DFT results

Calculations on Cs$_2$Ca$_2$NpO$_6$ (C2/m, no. 12) with r²SCAN+U yield a unit cell volume (22 atoms) of 431.9 Å³.